crystal	symmetry	functional	ΔE_mix vs. P63mc GaN and P63mc GaAs [meV atom⁻¹]
Ga3AsN2	Cmc21	SOGGA	149.1